First-principles data

According to PBEsol+DMFT, Nb2AsP (R3m) has an electronic heat capacity coefficient γ of 8.520 mJ/(mol K²). According to r²SCAN+rVV10, C8H10N4NiO6S2 (P-1) has a vibrational entropy (50 K) of 28 J/(mol K), a vibrational entropy (100 K) of 96 J/(mol K), a vibrational entropy (200 K) of 229 J/(mol K), a vibrational entropy (298 K) of 347 J/(mol K), a vibrational entropy (600 K) of 648 J/(mol K) and a vibrational entropy (1000 K) of 942 J/(mol K).